Simulation summary

[r2SCAN+rVV10] GaPtBa2N (P2_1/m, No. 11): wavelength (dip in reflectance) = 680 nm, reflectance (dip in reflectance) = 27 %